DFT results

r2SCAN+rVV10, against HSE06's band edges run on Er₂SSe₂ [#71], H in an interstitial position (remark: 4f levels left out) finished: deepest defect level measured from the nearest band edge = 0.16 eV, donor ionisation energy (E_C − E_D) = 0.16 eV, interstitial hydrogen acceptor energy E_A − E_V = 1.53 eV
r2SCAN, against HSE06's band edges run on tetragonal Na3PS4 [P-421c], interstitial H finished: deepest defect level measured from the nearest band edge = 1.35 eV, donor ionisation energy (E_C − E_D) = 1.35 eV, interstitial hydrogen acceptor energy E_A − E_V = 2.02 eV